Calculated properties

Q: What does r2SCAN meta-GGA give for hexagonal ScHTe [P$\bar{6}$m2]?
A: The unit cell volume is 50.10 Å³ and the number of formula units Z is 1.

Q: What does r2SCAN+U give for Cu2Ta4O11 [P212121]?
A: The unit cell volume (68 atoms) is 836.4 Å³ and the volume per atom is 12.30 Å³.

Q: What does r2SCAN meta-GGA give for orthorhombic LaLuO$_{3}$?
A: The unit cell volume is 292.6 Å³ and the number of atoms in the cell is 20.

Task: estimate the r2SCAN+D3(BJ) result for monoclinic TiSnS$_{2}$Se$_{2}$ [C2/m].
Answer: unit cell volume 277.8 Å³ and number of formula units Z 2

Task: estimate the LAK result for cubic Cu$_{2}$MoO$_{4}$ [Fd$\bar{3}$m].
Answer: unit cell volume (56 atoms) 661.4 Å³

Q: What does r2SCAN+D3(BJ) give for rhombohedral ZnSnAsSb [R3m]?
A: The unit cell volume (hexagonal axes, Z = 3) is 333.4 Å³.

Q: What does HSE06 hybrid DFT give for ScGa2 [P21/m]?
A: The unit cell volume (6 atoms) is 111.1 Å³ and the volume per atom is 18.52 Å³.

Task: estimate the r2SCAN meta-GGA result for orthorhombic Ag$_{5}$CdAl$_{2}$ [Pmm2].
Answer: unit cell volume 136.7 Å³, number of formula units Z 1 and volume per atom 17.09 Å³

Q: What does Tersoff (force field) give for tetragonal GaAs [P4$_{2}$/mnm]?
A: The unit cell volume (8 atoms) is 191.0 Å³ and the volume per atom is 23.87 Å³.

Task: estimate the PET-OMAD-S (machine-learned potential) result for cubic Mg$_{3}$HgTe$_{4}$ [P$\bar{4}$3m].
Answer: unit cell volume 269.0 Å³ and number of formula units Z 1

Task: estimate the PBE+D3(BJ) result for rhombohedral SnZnSe$_{2}$ [R3m].
Answer: unit cell volume (hexagonal axes) 322.0 Å³ and number of formula units Z 3

Task: estimate the DFT (PBEsol) result for orthorhombic Hg$_{5}$S$_{2}$Se$_{2}$Te [Imm2].
Answer: unit cell volume 572.3 Å³ and number of atoms in the cell 20

Q: What does r2SCAN meta-GGA give for Nd2O3 [R-3]?
A: The unit cell volume (hexagonal axes, Z = 12) is 1040 Å³.

Task: estimate the DFT (PBEsol) result for hexagonal ScPt$_{2}$Zn$_{3}$ [P6/mmm].
Answer: unit cell volume (Z = 1) 95.22 Å³

Q: What does PET-MAD-S 1.6 (machine-learned potential) give for cubic CaWF$_{6}$ [Fm$\bar{3}$m]?
A: The unit cell volume is 605.3 Å³ and the number of formula units Z is 4.

Task: estimate the r2SCAN+rVV10 result for trigonal LuScSb$_{2}$ [P$\bar{3}$m1].
Answer: unit cell volume (Z = 1) 108.4 Å³ and volume per atom 27.11 Å³

Q: What does r2SCAN meta-GGA give for tetragonal TaTi$_{5}$Pt$_{2}$ [P$\bar{4}$m2]?
A: The unit cell volume is 128.4 Å³ and the number of formula units Z is 1.

Task: estimate the DFT (PBEsol) result for MgWRu2 [P4/mmm].
Answer: unit cell volume (Z = 1) 58.76 Å³

Q: What does EAM (force field) give for tetragonal MgAl [P4/mmm]?
A: The unit cell volume (2 atoms) is 37.74 Å³.

Task: estimate the GAM result for NaAg2TlSe2 [P-3m1].
Answer: unit cell volume 169.2 Å³, number of atoms in the cell 6 and volume per atom 28.20 Å³

Task: estimate the r2SCAN+U result for Na2CoHfF8 [Cmmm].
Answer: unit cell volume 331.2 Å³ and number of formula units Z 2

Q: What does DFT (PBEsol) give for HgSn4SeTe4 [I4mm]?
A: The unit cell volume (Z = 2) is 586.1 Å³.

Task: estimate the r2SCAN+rVV10 result for rhombohedral ScSbS$_{3}$ [R3m].
Answer: unit cell volume (hexagonal axes, 15 atoms) 340.2 Å³

Q: What does GFN1-xTB (tight binding) give for tetragonal AlAs [I4/mmm]?
A: The unit cell volume is 66.16 Å³, the number of formula units Z is 2 and the volume per atom is 16.54 Å³.